{"compound": "monoclinic Ti3SnO8", "space_group": "P2, monoclinic", "system": "holes", "method": "HSE06 + SOC", "Seebeck coefficient at 600 K and a carrier concentration of 1e+18 cm⁻³ [μV K⁻¹]": 800, "Seebeck coefficient at 600 K and a carrier concentration of 1e+19 cm⁻³ [μV K⁻¹]": 602, "Seebeck coefficient at 600 K and a carrier concentration of 1e+20 cm⁻³ [μV K⁻¹]": 405, "Seebeck coefficient at 600 K and a carrier concentration of 1e+21 cm⁻³ [μV K⁻¹]": 219}
{"compound": "(010) orthorhombic Hf5C4N surface", "space_group": "Immm, orthorhombic", "system": "4.6 Å thick", "method": "optPBE-vdW", "DOS near E_F (about ±0.2 eV) [states/eV per atom]": 0.299}
{"compound": "chalcopyrite CuInSe2", "system": "Sn_In defect", "method": "r²SCAN with HSE06 band edges", "remark": "further charges may be stable", "(+/0) defect level above the top of the valence band [eV]": 0.75, "donor ionization energy (+/0) [eV]": 0.01}
{"compound": "hexagonal BaAgSn", "space_group": "P-6m2, hexagonal", "method": "HSE06", "ΔH_f [eV/atom]": -0.5}
{"compound": "Ba6PtCu", "space_group": "Amm2", "method": "r2SCAN", "magnetic moment [Bohr magnetons per atom]": 0.0}
{"compound": "antiperovskite Co3CuN", "method": "OFR2", "average volume per atom [Å³/atom]": 10}
{"compound": "rhombohedral CaMgN2", "space_group": "R-3m, rhombohedral", "method": "r2SCAN", "ΔH_f [eV/atom]": -0.8}
{"compound": "tetragonal Hf2Ir", "space_group": "I4/mcm, tetragonal", "method": "r²SCAN+rVV10", "remark": "doubtful: it includes the strain energy of another functional's geometry", "ΔH_f [eV/atom]": -0.8}
{"compound": "(10-11) trigonal Sr3Te2Se surface", "space_group": "P-3m1, trigonal", "system": "terminated by a half layer of Sr over Te, Sr and Se, from the bulk band edges", "method": "HSE06", "VBM depth below vacuum [eV]": 4.5}
{"compound": "(001) orthorhombic YbPdZn surface", "space_group": "Pnma, orthorhombic", "system": "7.8 Å thick", "method": "N12", "DOS near E_F (about ±0.2 eV) [states/eV per atom]": 0.459}
{"compound": "monoclinic Sr3Pd4Si2", "space_group": "C2/m, monoclinic", "method": "r2SCAN", "perceptual lightness L*": 78, "CIELAB a*": 3, "CIELAB b*": 8, "CIELAB chroma C*": 9}
{"compound": "cubic ScCoCuGa", "space_group": "F-43m, cubic", "method": "r2SCAN", "Drude plasma energy ħΩ_p [eV]": 3.87, "RMS Fermi velocity [×10⁵ m/s]": 4.38, "ρ_0λ product [×10⁻¹⁶ Ω m²]": 15.7}
{"compound": "(11-20) rhombohedral Zr2ZnN surface", "space_group": "R-3m, rhombohedral", "system": "4.9 Å thick", "method": "PBEsol", "specific surface energy [J m⁻²]": 1.9}
{"compound": "parawollastonite (CaSiO3)", "space_group": "P21/c", "system": "interstitial Si, in the growth that favours it most", "method": "r²SCAN with HSE06 band edges", "energy of formation for net charge -2 with the electron chemical potential at the VBM [eV]": 15.75}
{"compound": "Ba2CaAl2P4", "space_group": "C2/m", "system": "at 600 K", "method": "r²SCAN+rVV10", "lattice thermal conductivity (k_L) [W/(m K)]": 1.9, "lattice contribution to thermal conductivity in the isotopically pure limit [W/(m K)]": 1.9, "polycrystalline lattice thermal conductivity (100 nm grain size) [W/(m K)]": 1.5, "phononic thermal diffusivity [mm²/s]": 1.2, "isochoric heat capacity Cv [MJ/(m³ K)]": 1.63, "heat-capacity-weighted anharmonic linewidth-to-frequency ratio in percent": 2.9}
{"compound": "orthorhombic BaGe2O5", "space_group": "Cmce, orthorhombic", "system": "V_Ge defect, 8f (0, -0.0, 0.36), growth conditions giving the lowest defect formation energy", "method": "r²SCAN with HSE06 band edges", "energy of formation for net charge -4 with the electron chemical potential at the VBM [eV]": 15.05}
{"compound": "Na3TiIr3S8", "space_group": "R-3m", "method": "r2SCAN", "EFG tensor eigenvalue V_zz for Na [×10²¹ V/m²]": 0.30, "asymmetry parameter of the electric field gradient at Na": 0.25, "abs(C_Q) for Na [MHz]": 0.761, "highest nuclear quadrupole resonance frequency of sodium [MHz]": 0.384, "EFG tensor eigenvalue V_zz for Ti [×10²¹ V/m²]": 0.54, "asymmetry parameter of the electric field gradient at Ti": 0.00}
{"compound": "HfTaNb4N6", "space_group": "P-6m2", "method": "PET-MAD-S 1.6 (machine-learned potential)", "bulk elastic modulus [GPa]": 247}
{"compound": "trigonal ordered Mg0.5Cd0.5Te", "space_group": "P-3m1, trigonal", "system": "superlattice period 3 + 3", "method": "LDA", "average volume per atom [Å³/atom]": 26}
{"compound": "TlScS2", "space_group": "P63/mmc", "system": "neutral S vacancy", "method": "r2SCAN", "change in total supercell magnetisation on introducing a vacancy [μB]": 0.00}
{"compound": "cubic YPt7", "space_group": "Fm-3m, cubic", "method": "PET-OMAD-S (machine-learned potential)", "ΔH_f [eV/atom]": -0.5}
{"compound": "rhombohedral In3Al2P2Sb3", "space_group": "R3m, rhombohedral", "system": "[1-100] axis strained uniaxially by -1.5%", "method": "PBEsol", "average volume per atom [Å³/atom]": 28}
{"compound": "In2S", "space_group": "P31m", "method": "r²SCAN + SOC", "remark": "The undoped crystal's own electrons and holes change the coefficient by 10 μV/K or more up to 10²⁰ per cm³ at 300 K, up to 10²⁰ at 600 K and up to 10²¹ at 900 K, and the second set's often at heavier doping and lower temperature too. Those values hang on the overlap, and on giving electrons and holes the same relaxation time. r2SCAN can close a real gap. HSE06 gives these bands no gap", "intrinsic carrier conc. (T = 300 K) [per cm³]": 1.6e+20, "intrinsic carrier conc. (T = 600 K) [per cm³]": 2.2e+20, "intrinsic carrier conc. (T = 900 K) [per cm³]": 3.1e+20}
{"compound": "orthorhombic Sr2AgMg", "space_group": "Amm2, orthorhombic", "system": "constrained to the Sr2AgZn lattice", "method": "HSE06", "DOS near E_F (about ±0.2 eV) [states/eV per atom]": 0.634, "mean Fermi speed [10⁵ m/s]": 4.760}